crystal  symmetry  system  theory  result
TaMo  P4/mmm  3 + 3 superlattice  GGA-PBE  volume per atom 16.9 Å³ per atom
Sn$_{5}$Nb$_{2}$  #2  -  r2SCAN+rVV10  theoretical density 8.09 g/cm3; decomposition energy ΔE$_{d}$ (compound minus competing phases) 47 meV/atom; E$_{coh}$ 4.50 eV/atom; electronic density of states at the Fermi level N(E$_{F}$) 0.47 per eV per atom